First-principles data

Compound	Symmetry	Case	Method	Remark	Result
RbCuF₆	R-3	-	B1WC	-	theoretical VBM–CBM gap 2.49 eV
BaZrPI	R3m	-	MS0	-	average Fermi velocity 1.713 10⁵ m/s
IrSbS₄	C2/m	calculated at 300 K	r2SCAN+rVV10	-	lattice contribution to the thermal conductivity parallel to a 11 W/mK; lattice thermal conductivity along the b axis 43 W/mK; lattice thermal conductivity along the c axis 44 W/mK
CaFeZnP	P4/nmm	-	r2SCAN+SOC	-	magnetocrystalline anisotropy constant 0.28 MJ/m³; anisotropy energy E_ani 0.13 meV per magnetic atom
ordered In₀.₅Ga₀.₅As	P3m1	under biaxial strain of +1.6% in the (10-10) plane	DFT-r2SCAN	-	E(ε) − E(0) 4.832 meV/atom; half-trace of the in-plane stress tensor (compression negative) 1.875 GPa
Hf₃Co₆Al₂	Im-3m	-	DFT-r2SCAN	-	average volume per atom 14.0 Å3/atom
orthorhombic MgGeN₂	-	-	DFT-r2SCAN	signs depend on the cell's orientation	d31 coefficient for second-harmonic generation -2.03 pm/V; d33 coefficient for second-harmonic generation 1.78 pm/V; d32 coefficient for second-harmonic generation -1.70 pm/V
MnRu₃Ga₂	Cmmm	-	DFT-r2SCAN	-	ρλ product along the least favorable axis 25.3 ×10⁻¹⁶ Ω m²; current spin polarization -24 %
MgCu₄	I4/m	-	DFT-r2SCAN	-	Cu NQCC (absolute value) 6.71 MHz; maximum copper nuclear quadrupole resonance (NQR) frequency 3.85 MHz
C₁₀H₁₈MnN₄O₁₀	C2/m	-	r2SCAN+U+rVV10	-	mean Bader charge on nitrogen atoms -0.74 e; mean Bader charge on hydrogen atoms 0.47 e; mean Bader charge on manganese atoms 1.58 e; mean Bader charge on carbon atoms 0.57 e; mean Bader charge on oxygen atoms -1.28 e
BaLa₂ZnS₅	I4/mcm	Zr substitutional on La (ZrLa)	r2SCAN with HSE06 band edges	-	PL FWHM (300 K, hole capture, initial charge 0) 0.37 eV
Sr₂NiRhSn₄	Amm2	-	DFT-r2SCAN	metallic, and in good metals electrons carry most of the heat	K/μ 2.03; longitudinal sound velocity 3.78 km s⁻¹; sound velocity vT (shear mode) 2.06 km s⁻¹; average speed of sound 2.30 km s⁻¹; Debye temperature 237 K; theoretical minimum κL 0.53 W/mK
LaPd₄Zn₇Ga	Cm	near configuration	HSEsol	doubtful: the cells may differ in a second way, such as a distortion that only some of them made, so their differences needn't come from the stated change	density of states N(E) averaged over approximately EF ± 0.4 eV 0.373 states/eV per atom
Bi2MgO4	C2/m	holes	r2SCAN+SOC	-	maximum power factor divided by relaxation time at 300 K 11 ×10¹⁰ W/(m K² s); maximum power factor divided by relaxation time at 600 K 30 ×10¹⁰ W/(m K² s); maximum power factor divided by relaxation time at 900 K 44 ×10¹⁰ W/(m K² s)
YbReO₃	Pnma	-	DFT-r2SCAN	-	largest spin magnetic moment in an atom-centered sphere 1.12 μ_B; mean spin-splitting energy over the uppermost 1 eV of the occupied bands 0.003 eV; average spin splitting within 1 eV above the conduction band minimum 0.009 eV; altermagnetic stabilisation energy, min E_other − min EAM 25 meV per magnetic atom
Sc₅Ge₂Sb₂	Cmce	-	DFT-r2SCAN	-	elongation of the equilibrium morphology 1.02; equilibrium morphology flatness 1.406; Wulff area fraction of the main facet family 35 %; average surface energy of the equilibrium crystal shape 1.01 J m⁻²; 5 nm particle formation energy -0.847 eV per atom; Wadell sphericity of the Wulff polyhedron 0.91